Calculated properties

Crystal, Symmetry, Theory, Result
KF2, "R-3m, No. 166", r²SCAN, "unit cell volume (hexagonal axes, Z = 6) 377.8 Å³"
Ag3MoI2Cl6, "C2/m, No. 12", r2SCAN+U+rVV10, cell volume (24 atoms) 626.6 Å³